compound	symmetry	theory	result
tetragonal Sn2InLa2	P4/mbm	r2SCAN	K0 53 GPa
triclinic C20H26N4	P-1	r²SCAN+rVV10	Bader partial charge averaged over C sites 0.11 e; Bader partial charge averaged over H sites 0.04 e; Bader partial charge averaged over N sites -0.77 e